First-principles data

Calculations on Sr3InCrO6 (space group R-3c) with r²SCAN+U yield a maximum integrated spin magnetization within an atomic sphere of 2.43 μB, a mean spin splitting ⟨ΔE_s⟩ of the filled bands (topmost 1 eV) of 0.003 eV, an average spin splitting in the lowest 1 eV of unoccupied states of 0.013 eV and a stabilization energy of the best altermagnetic state over the best competing magnetic state of 0.2 meV per magnetic atom.
With DFT (r2SCAN), we obtain for skutterudite-type NiSb₃ a wavelength of the dip in reflectivity of 460 nm and a reflectivity at the dip wavelength of 54 %.
With hybrid DFT (HSE06), we obtain for the Au_Si-Naᵢ associate in Si an E_bind (Au_Si⁰ + Naᵢ⁺¹ -> (Au_Si-Naᵢ)⁺¹, energy cost of separating the pair) of 0.23 eV, an E_bind (Au_Si⁻¹ + Naᵢ⁺¹ -> (Au_Si-Naᵢ)⁰, energy cost of separating the pair) of 0.64 eV, an E_bind (Au_Si⁻¹ + Naᵢ⁺¹ + e⁻ -> (Au_Si-Naᵢ)⁻¹, energy cost of separating the pair) of 1.00 eV and an E_bind (Au_Si⁻¹ + Naᵢ⁺¹ + 2 e⁻ -> (Au_Si-Naᵢ)⁻², energy cost of separating the pair) of 1.01 eV.
With r²SCAN+rVV10, we obtain for BaLuCuTe2Se (space group Cmcm) an occupation n_5p per Ba atom of 6.0, an occupied Ba 5p band centre relative to the VBM of -13.54 eV, an occupation n_5d per Lu atom of 2.0, an occupation n_4f per Lu atom of 14, an occupied Lu 4f band centre relative to the VBM of -5.30 eV and an occupation n_3d per Cu atom of 9.8.
With revTPSS, we obtain for the (110) face of cubic SrNaAs (space group F4̄3m, No. 216) (thickness t = 15.1 Å) a surface IP of 3.56 eV.
With DFT (r2SCAN), we obtain for orthorhombic Co₂Hf₅Te₂ (space group Cmcm, No. 63) a DOS at the Fermi level (SOC included) of 0.56 per eV per atom.
With DFT (r2SCAN), we obtain for the (102) face of tetragonal AlBaGeF (space group P4/nmm, No. 129) (top layer AlF, then BaGe) a surface energy per unit area of 0.55 J m-2.
With DFT (r2SCAN), we obtain for V14MoRh (space group P4/mmm) a Bader partial charge averaged over V sites of 0.21 e, a Bader partial charge averaged over Mo sites of -1.11 e and a Bader partial charge averaged over Rh sites of -1.83 e.
Calculations on rhombohedral CuPtRh₂ (space group R3m, No. 160) with DFT (r2SCAN) yield an interband part of Im ε(ω) at a photon energy of 0.5 eV of 225, an interband part of Im ε(ω) at a photon energy of 0.75 eV of 125, an interband part of Im ε(ω) at a photon energy of 1 eV of 66, an interband part of Im ε(ω) at a photon energy of 1.25 eV of 40, an interband part of Im ε(ω) at a photon energy of 1.5 eV of 33 and an interband part of Im ε(ω) at a photon energy of 2 eV of 22.
Calculations on Ba2Os2Cu4P5 (space group I4/mmm) with DFT (PBEsol) yield a cell volume per atom of 17.8 Å³ per atom.
Calculations on monoclinic Ta₃Tm₂Si₄ (space group P2₁/c, No. 14) with r²SCAN, from the optical spectrum yield a free-carrier plasma energy of 2.66 eV.
Calculations on holes in skippenite (Bi2TeSe2) (space group R-3m) with r²SCAN + spin-orbit coupling (remark: The undoped crystal's own electrons and holes change the coefficient by 10 μV/K or more up to 10¹⁹ per cm³ at 300 K, up to 10²⁰ at 600 K and up to 10²⁰ at 900 K, and the second set's often at heavier doping and lower temperature too. Those values, of which some even have their sign reversed, hang on the gap, and on giving electrons and holes the same relaxation time. r2SCAN usually makes a gap too narrow. HSE06 gives these bands a gap of 0.19 eV) yield a Seebeck coefficient α for a doping density of 1e+20/cm³ at 900 K of 221 μV/K and a Seebeck coefficient α for a doping density of 1e+21/cm³ at 900 K of 165 μV/K.
Calculations on monoclinic C₂₄H₁₄ (space group P2₁/c, No. 14) with r²SCAN+rVV10 yield an energy above the convex hull of 149 meV per atom, a cohesive energy per atom of 5.70 eV atom⁻¹ and a mass density of 1.45 g/cm³.
With DFT (r2SCAN), we obtain for orthorhombic ordered Sr₀.₇₅Ca₀.₂₅ (space group Pmmm, No. 47) an elastic modulus c11 of 25.0 GPa, an elastic modulus c12 of 12.1 GPa, an elastic modulus c13 of 2.9 GPa, an elastic modulus c22 of 15.4 GPa, an elastic modulus c23 of 11.2 GPa and an elastic modulus c33 of 23.6 GPa.
With DFT (r2SCAN), we obtain for monoclinic In₈Mg₃ (space group C2/m, No. 12) a Fermi-level density of states of 0.38 per eV per atom.
Calculations on Fe2Ge (space group P-3m1) with DFT (r2SCAN) yield a cell volume per atom of 12.3 Å³ per atom.
Calculations on monoclinic Zn₃AgKO₄ (space group Cm, No. 8) ((010) plane strained biaxially by +1.6%) with DFT (PBEsol) yield a cell volume per atom of 13.5 Å³ per atom.
With DFT (r2SCAN), we obtain for orthorhombic Ta₂BC (space group Cmcm, No. 63) a partial DOS of Ta 5d states at E_F per eV and Ta atom of 0.52, a partial DOS of B 2p states at E_F per eV and B atom of 0.065 and a partial DOS of C 2p states at E_F per eV and C atom of 0.13.
With DFT (r2SCAN), we obtain for monoclinic Nb₃TaAl₄O₁₆ (space group P2, No. 3) a G of 124.1 GPa.
Calculations on orthorhombic AgPdCaSr (space group Amm2, No. 38) with DFT (r2SCAN) yield a Drude plasma energy ħΩ_p of 4.11 eV, an rms band velocity at the Fermi level of 6.14 ×10⁵ m/s, a figure of merit ρ_0λ of 19.7 ×10⁻¹⁶ Ω m², a minimum plasma frequency of 3.51 eV, a maximum Drude plasma frequency of 4.73 eV and a ρ × λ (best axis) of 16.3 ×10⁻¹⁶ Ω m².
Calculations on monoclinic Al₂Mg₅ (space group C2/m, No. 12) with DFT (r2SCAN) yield an unscreened Drude plasma frequency ħω_p of 7.37 eV, a lowest bare plasma energy over all polarisations of 6.80 eV, a lowest volume plasmon energy E_p of 12.26 eV, a plasmonic quality factor −ε_1/ε_2 at 633 nm of 2.0, a solar absorptance at zero transmittance of 13 % and a T_lum (film thickness 10 nm) of 16 %.
With r²SCAN+U+rVV10, we obtain for trigonal TiMnCl₆ (space group P3̄1m, No. 162) an energy above the convex hull of 62 meV per atom and a mass density of 2.61 g/cm³.
With PBEsol+SOC, we obtain for RhO2F6 (space group P-1) (at 8 GPa) a largest atomic spin magnetic moment of 0.433 μB and a largest absolute orbital contribution to an atom's magnetic moment of 0.065 μB.
With r²SCAN+rVV10, we obtain for tetragonal InCu₂BaSe₄ (space group I4̄2m, No. 121) an elastic modulus c11 of 95.1 GPa, an elastic modulus c12 of 61.5 GPa, an elastic modulus c13 of 34.8 GPa, an elastic modulus c33 of 57.1 GPa, an elastic modulus c44 of 17.0 GPa and an elastic modulus c66 of 24.4 GPa.